First-principles data

With r2SCAN+U, we obtain for monoclinic PuAgTlCl5 in C2/c a shortest Ag–Cl distance of 2.57 Å, a shortest Pu–Cl distance of 2.71 Å and a shortest Tl–Cl distance of 3.15 Å. Calculations on tetragonal Al5Rh4Nb in P4/mmm with DFT-r2SCAN yield a shortest Rh–Al distance of 2.57 Å and a shortest Nb–Al distance of 2.86 Å. Calculations on trigonal PtMnCuO6 in P-31c with DFT-r2SCAN yield a shortest Mn–O distance of 1.88 Å, a shortest Pt–O distance of 1.97 Å and a shortest Cu–O distance of 2.02 Å. Calculations on monoclinic C10H8BrN in P21/c with r2SCAN+rVV10 yield a shortest H–N distance of 1.01 Å, a shortest C–H distance of 1.08 Å, a shortest C–C bond length of 1.37 Å, a shortest C–N distance of 1.38 Å and a shortest C–Br distance of 1.93 Å. With DFT-r2SCAN, we obtain for AgNiSe2 in R-3m a shortest Ni–Se distance of 2.43 Å and a shortest Ag–Se distance of 2.49 Å. With DFT-r2SCAN, we obtain for cubic SnIrPa in F-43m a shortest Ir–Sn distance of 2.86 Å and a shortest Pa–Ir distance of 2.86 Å. Calculations on tetragonal In2AsP in I-42d with r2SCAN+rVV10 yield a shortest In–P distance of 2.55 Å and a shortest In–As distance of 2.63 Å. With DFT-r2SCAN, we obtain for tetragonal CoFe2 in P4/mmm a shortest Fe–Co distance of 2.45 Å and a shortest Fe–Fe bond length of 2.48 Å. Calculations on C15H15N3OS in P-1 with r2SCAN+rVV10 yield a shortest C–S distance of 1.68 Å. With DFT-r2SCAN, we obtain for tetragonal AlAg4Ca5 in P4/mmm a shortest Ca–Ag distance of 3.18 Å and a shortest Ca–Al distance of 3.22 Å. With DFT-r2SCAN, we obtain for Ba4PdGa3 in Pmm2 a shortest Pd–Ga distance of 2.52 Å, a shortest Ga–Ga bond length of 2.58 Å, a shortest Ba–Ga distance of 3.40 Å and a shortest Ba–Pd distance of 3.41 Å. Calculations on tetragonal NiCo2Ta in I-4m2 with DFT-r2SCAN yield a shortest Co–Ni distance of 2.58 Å and a shortest Ta–Co distance of 2.58 Å. Calculations on Ba6PdSe5 in C2/m with r2SCAN+rVV10 yield a shortest Ba–Pd distance of 3.27 Å and a shortest Ba–Se distance of 3.29 Å. Calculations on triclinic V7P6O24 in P-1 with r2SCAN+U yield a shortest P–O distance of 1.49 Å and a shortest V–O distance of 1.90 Å. With DFT-r2SCAN, we obtain for orthorhombic CuMgSr in Immm a shortest Cu–Cu bond length of 2.33 Å, a shortest Mg–Cu distance of 2.85 Å and a shortest Sr–Cu distance of 3.20 Å. Calculations on Na2LiUCl6 in R3 with r2SCAN+U yield a shortest Li–Cl distance of 2.58 Å, a shortest Na–Cl distance of 2.73 Å and a shortest U–Cl distance of 2.75 Å.